## sodium strontium niobium oxide Na2SrNb2O7 (I4/mmm)
r²SCAN+rVV10 results
magnetic moment: 0.00 μB/formula unit

## radium thorium oxide Ra2ThO4 (P21/c)
HSE06 results
magnetic moment: 0.00 μB/formula unit

## Cr3AlFe5Ni3O15N (Cm)
r²SCAN results
magnetic moment: 0.00 μB/formula unit

## YScCr2B8 (Pmc21)
r²SCAN results
magnetic moment: 0.00 μB/formula unit

## Be3Al2Ge3As8 (I-43m)
PBEsol results
magnetic moment: 0.00 μB/formula unit

## intermetallic Co2PdMn4 (I4mm)
r²SCAN results
remark: not the ground state; doubtful
magnetic moment: 9.92 μB/formula unit

## scandium gallium oxide Sc3Ga5O12 (Ia-3d)
r²SCAN results
magnetic moment: 0.00 μB/formula unit

## cesium mercury nickel chloride Cs2HgNiCl6 (I4/mmm)
r²SCAN+rVV10 results
magnetic moment: 0.00 μB/formula unit

## Ba6SbB3O9 (I4/mcm)
HSE06 results
magnetic moment: 0.00 μB/formula unit

## intermetallic Co5Pd (P-3m1)
r²SCAN+SOC results
magnetic moment: 9.47 μB/formula unit

## tantalum tungsten vanadium sulfide TaWV2S8 (P3m1)
vdW-DF-cx results
remark: another spin order may be lower
magnetic moment: 1.61 μB/formula unit

## lithium vanadium oxide LiV3O4 (Pm-3m)
r²SCAN results
magnetic moment: 0.00 μB/formula unit